First-principles data

PBEsol gives Fe2CoPt (No. 38) (remark: another spin order may be lower) a total magnetic moment of 7.57 μB per formula unit.
r2SCAN gives LaMn3Au2 (No. 191) (remark: the magnetic order is undecided) a magnetic moment of 0.00 μB per formula unit.
r2SCAN gives HfCu4Ga3 (No. 123) a total spin moment of 0.00 μB/formula unit.
rVV10 gives half-Heusler TiCoSb (F-43m) a total spin moment of 0.00 μB/formula unit.
r2SCAN gives ScOs2O6 (P21/m) (remark: the magnetic order is undecided) a total spin moment of 0.49 μB per formula unit.
r2SCAN+U+rVV10 gives InCrSbF6 (P1) a magnetic moment of 4.00 μB/formula unit.
r2SCANh predicts that Mg18Hg17SnS36 (No. 5) has a total magnetic moment of 0.00 μB per formula unit.
PBE predicts that thallium nickelate (No. 161) has a net moment of 0.49 μB/formula unit.
r2SCAN gives Y3ScO (No. 221) a net magnetic moment of 0.00 μB per formula unit.
r2SCAN+rVV10 gives CaGa3 (No. 141) a magnetic moment per formula unit of 0.00 μB.
HSEsol predicts that cubic europium(II) titanate (remark: in its own antiferromagnetic order) has a magnetic moment of 0.00 μB per formula unit.
PBEsol predicts that diniobium trioxide (No. 167) has a net magnetic moment per formula unit of 0.00 μB.
r2SCAN predicts that Sc3Fe4Ge4 (No. 71) has a magnetic moment of 0.00 μB per formula unit.
r2SCAN predicts that half-Heusler LiCdAs (No. 216) has a magnetic moment of 0.00 μB per formula unit.
r2SCAN gives K2B12H3I9 (R3) a total spin moment per formula unit of 0.00 μB.
HISS gives CrFeF6 (No. 148) (remark: not the ground state) a magnetic moment of 8.0 μB/formula unit.